Simulation summary

Fe$_2$Si [P-62m] / r²SCAN / ⟨V$_{Bader}$⟩(Fe) 11.0 Å^3 / ⟨V$_{Bader}$⟩(Si) 12.5 Å^3
alpha-Al$_2$O$_3$ [R-3c], zinc-nitrogen pair ($\mathrm{Zn_{Al}}$–$\mathrm{N_{O}}$) / HSE (remark: N_O–Zn_Al(+4) may not be converged) / pair binding energy (> 0 is attractive) for ($\mathrm{N_{O}}$–$\mathrm{Zn_{Al}}$)[4+] from $\mathrm{N_{O}}$[3+] + $\mathrm{Zn_{Al}}$[1+] 1.67 eV
Mo$_3$Bi$_{10}$O$_{24}$ [C2], vacancy on the oxygen sublattice, 4c site at fractional coordinates (0.11, 0.76, 0.42), growth optimized for forming this defect / r2SCAN with HSE06 band edges (remark: further charges may be stable) / E$_{form}$ at the VBM (q = +2) -3.82 eV / E$_{form}$ at the VBM (q = +1) -1.05 eV / E$_{form}$ at the VBM (q = 0) 1.85 eV / E$_{form}$ at the VBM (q = -1) 5.02 eV
Im-3m Ta(110) on Pnma AlO2H(100) / r2SCAN+rVV10 (remark: this method failed a lab check: work of separation) / work of separation per unit area 0.75 J/m²
CdY$_2$Se$_4$(131) slab [Cmc2$_1$] / r2SCAN+rVV10 / surface energy σ 0.69 J/m²
ZnC$_6$H$_2$O$_4$N$_2$·2H$_2$O [P-1] / r2SCAN+rVV10 / electron DOS mass m$_{de}$ 2.0 m₀ / N$_c$ at 300 K 7e+19 cm^-3 / energy of the next conduction band above the lowest one 1.17 eV / m$_h$* 2.2 m₀ / m$_{dh}$* 3.3 m₀ / effective DOS N$_v$ (T = 300 K) 1.5e+20 cm^-3
melt-quenched amorphous Ta$_2$O$_5$-SiO$_2$ (46 mol% Ta$_2$O$_5$, balance SiO$_2$) / r2SCAN with HSE06's shift (remark: a learned potential made the glass) / calculated Tauc optical gap 4.925 eV / refractive index at a wavelength of 633 nm 1.892
MnTlFrCl$_4$ [P2$_1$/m] / r2SCAN+SOC / magnetic anisotropy energy density 0.014 MJ/m³ / anisotropy energy E$_{ani}$ 0.019 meV per magnetic atom
spinel In$_2$CdS$_4$ / r²SCAN / Cd-projected ⟨ω$_{ph}$⟩ 100 cm^-1 / In-projected ⟨ω$_{ph}$⟩ 117 cm^-1 / S-projected ⟨ω$_{ph}$⟩ 243 cm^-1
cubic perovskite FeSrO$_3$, double counting: following, bands: pbesol, kelvin: 600 / PBEsol+DMFT at 600 K, paramagnetic, with an assumed rate for phonons / paramagnetic ρ$_{DMFT}$(600 K) 460 μΩ-cm / paramagnetic-state thermoelectric power at 600 K from dynamical mean-field theory -3 μV/K
PbPt$_2$SrGe [P4/nmm] / DFT-LDA (remark: doubtful: it includes the strain energy of another functional's geometry) / ΔE$_f$ -0.67 eV/atom
Mn$_2$Ba$_2$OSe$_2$F$_2$(101) slab [I4/mmm], MnO-terminated, with Ba beneath, from the bulk band edges / r²SCAN / surface electron affinity χ 1.60 eV
GaNiSc [Pnma] / r²SCAN / ΔE$_f$ -0.68 eV/atom
K3Pb2NpTe6 [C2/m] / r2SCAN+rVV10 / shear modulus μ 13.9 GPa / modulus of elasticity in tension 35.7 GPa / transverse contraction ratio 0.29 / crystal density 5.79 g/cm3 / bulk modulus 28.0 GPa / A^U 2.0
Cd4TeSe3 [Pmm2] / r2SCAN+rVV10 / ΔE$_f$ -0.67 eV/atom
Cr2Se2BrCl [Pmm2] / r2SCAN+rVV10 shifted to the HSE06 gap / refractive index along the a axis at 589 nm 3.08 / refractive index along the b axis at 589 nm 1.77 / index of refraction along c at a wavelength of 589 nm 2.78
TaAuCu [P-6m2] / MACE-MPA-0 (machine-learned potential) / lowest optical phonon frequency at Γ (imaginary shown as negative) 67.45 cm^-1
RuTiO$_4$ [I4$_1$md] / r²SCAN / volume 10.5 Å³ per atom
Sn$_2$In$_2$Pt$_3$ [C2/m] / r²SCAN / reflectance (λ = 450 nm) 50 % / reflectance (λ = 550 nm) 51 % / reflectance (λ = 633 nm) 58 % / reflectance (λ = 650 nm) 59 %
Ga on ZnS(110) / r2SCAN with HSE06 band edges (remark: this method failed a lab check: a barrier's change between two contacts on one III–V crystal; this method failed a lab check: a barrier's change between two nitrides or other such compounds on Si or Ge) / n-type Schottky barrier 1.00 eV / p-type Schottky barrier 2.36 eV
BiYK$_2$Te$_4$ [P2/m] / r2SCAN+rVV10 / hull distance 4 meV/atom / E$_{coh}$ per atom 3.54 eV/atom / crystal density 5.15 g/cm3 / ΔE$_f$ with SOC -1.156 eV/atom
Co$_2$K$_3$Cl$_2$F$_5$ [Imm2] / r2SCAN+U / VB1–VB2 splitting in the spin channel of the VBM 0.00 eV
Al$_6$Cu$_6$Hf [Immm] / r²SCAN (remark: metallic, and in good metals electrons carry most of the heat) / ratio of bulk modulus to shear modulus 1.59 / compressional wave velocity 6.15 km s⁻¹ / transverse sound velocity 3.60 km s⁻¹ / Debye sound velocity v$_D$ 3.99 km s⁻¹ / T$_{Debye}$ 496 K / amorphous limit of the lattice thermal conductivity 1.3 W/(m K)
AlAgGeS$_4$ [I-4], n-type conduction / r2SCAN+SOC / S (300 K, doping 1e+18 cm⁻³) -670 μV/K / S (300 K, doping 1e+19 cm⁻³) -472 μV/K / S (300 K, doping 1e+20 cm⁻³) -277 μV/K / S (300 K, doping 1e+21 cm⁻³) -108 μV/K
TlKI$_2$ [R3m] / AM05 / calculated bandgap energy 2.87 eV
MnLaSiN [P4/nmm] / PET-OMat-S (machine-learned potential) / ΔE$_f$ -0.98 eV/atom
Ti2Cu4Ni2B [I4/mmm], on the lattice of Ti2Rh4Ni2B / BEEF-vdW / magnetic moment 0.34 μB/atom
Zr2Cu2Si2AsP [P4mm], (101) surface, ending in half a plane of As over CuSi / r²SCAN / vacuum work function 4.70 eV
GaRu$_3$La$_3$ [Cmcm] / r²SCAN / lightness in the CIE L*a*b* color space 80 / CIE a* -1 / yellowness (b*) 1 / CIE 1976 a,b chroma 1
Ca3Al2As4 [C2/c] / HSE06+SOC / intrinsic electrical conductivity in the most conductive direction divided by the relaxation time at 900 K 0.00026 ×10¹⁸ per Ω m s / undoped electrical conductivity normalised by relaxation time τ (second principal axis, 900 K) 0.00011 ×10¹⁸ per Ω m s / undoped σ/τ along the least conducting axis at 900 K 9.3e-05 ×10¹⁸ per Ω m s
NiMgGe [I4/mmm] / r²SCAN / V$_{zz}$(Mg) -0.78 ×10²¹ V/m² / electric field gradient asymmetry η at the magnesium nucleus 0.00 / Mg NQCC (absolute value) 3.77 MHz / highest NQR transition frequency for Mg 1.13 MHz / V$_{zz}$(Ni) -1.65 ×10²¹ V/m² / electric field gradient asymmetry η at the nickel nucleus 0.49
TlInGe2Cl8 [P-1] / r2SCAN+rVV10 / calculated E$_g$ (monolayer) 3.59 eV / calculated E$_g$,dir (monolayer) 3.64 eV / calculated SOC-included band gap E$_g$ of the monolayer 3.58 eV